DFT results

compound, space group, method, gap slope with pressure [meV/GPa], calculated gap slope with log volume [eV], calculated least direct gap slope with log volume [eV], hydrostatic bulk modulus [GPa]
rubidium aluminate, "Fd-3m, cubic", r²SCAN, 55.7, -5.62, -5.63, 101
sodium yttrium chromium oxide (NaYCr2O8), "I-4m2, tetragonal", r²SCAN, -8.5, 0.72, 0.72, 84.6